Computed values

Formula	Symmetry	Case	Theory	Result
N3ScZr2	Immm	-	r2SCAN	reflectivity (450 nm) 10 %; reflectivity (550 nm) 86 %; reflectivity (633 nm) 91 %; reflectivity (650 nm) 91 %
Y3Ga3Zn2N2	R-3m	on the lattice of Y3Sc3Zn2N2	HSE06	density of electronic states g(E) within roughly 0.4 eV on either side of the Fermi level 0.505 states/eV per atom
Cs2NaSe4Ta	Fddd	(011) slab	r2SCAN+rVV10	E_vac − E_VBM 4.66 eV
RhPt2Zn	P4/mmm	-	PBEsol	formation enthalpy -0.26 eV/atom